{"formula": "Ag5 Ga6 Mg1", "sg": "C2/m, monoclinic", "xc": "DFT (r2SCAN)", "interband contribution to ε2 at 3 eV": 6.7, "interband contribution to ε2 at 5 eV": 3.9}
{"formula": "Ba2 Cu6 P5", "sg": "I4/mmm, tetragonal", "xc": "DFT (r2SCAN)", "interband contribution to ε2 at 3 eV": 4.9, "interband contribution to ε2 at 5 eV": 10}
{"formula": "Al1 Ca1 Rh1", "sg": "Pnma, orthorhombic", "xc": "DFT (r2SCAN)", "interband contribution to ε2 at 3 eV": 9.1, "interband contribution to ε2 at 5 eV": 4.1}
{"formula": "Ga1 Ir3 Y4", "sg": "Pmm2, orthorhombic", "xc": "DFT (r2SCAN)", "interband contribution to ε2 at 3 eV": 13, "interband contribution to ε2 at 5 eV": 6.2}